We ran r2SCAN+SOC on orthorhombic MnPd<sub>14</sub>Zn (space group #38) and found that its spin magnetisation is 0.40 T.
When Tl2HAsO4 (space group P1) is calculated with r²SCAN, the electron mass (at 26° from the normal to the ac plane) is 0.38 m_e, the electron mass (at 11° from the normal to the ab plane) is 0.39 m_e and the electron mass (at 6° from a) is 0.63 m_e.
When MgCdO2 (space group I-42d) is calculated with GGA-PBEsol, the mean electron effective mass is 0.23 m_e.
When triclinic C<sub>12</sub>H<sub>20</sub>N<sub>2</sub>O<sub>6</sub> (space group #2) is calculated with r2SCAN+rVV10, the elastic constant (C44) is 10.8 GPa, the elastic constant (C55) is 13.6 GPa, the elastic constant (C66) is 18.7 GPa, the elastic constant (C14) is 6.6 GPa, the elastic constant (C15) is 2.0 GPa and the elastic constant (C16) is 9.8 GPa.
We ran HSE on orthorhombic SrCaCuO<sub>2</sub>F<sub>2</sub> (space group #63) and found that its volume is 13.5 Å³/atom.
We ran PBE0 on the Li–vacancy complex (Li<sub>i</sub>–Vac<sub>Si</sub>) in alpha-quartz silica (space group #154) (remark: the host may rearrange around v_Si–Li_i(+1); the host may rearrange around v_Si–Li_i(0)) and found that its transition level above valence band (+1/0) is 2.27 eV.
We ran r²SCAN on cubic Nb<sub>2</sub>MoMn (space group #225) and found that its mean Bader charge (Nb) is 0.62 e, its mean Bader charge (Mo) is -0.71 e and its mean Bader charge (Mn) is -0.52 e.
We ran HSE on a neutral Si vacancy defect (Va<sub>Si</sub>) (next to 5 Si, 1 Ti and 4 V) in orthorhombic TiV<sub>2</sub>Si<sub>6</sub> (space group #21) (36-atom simulation cell) and found that its density of states within about 0.4 eV of the Fermi level is 0.331 states/eV per atom.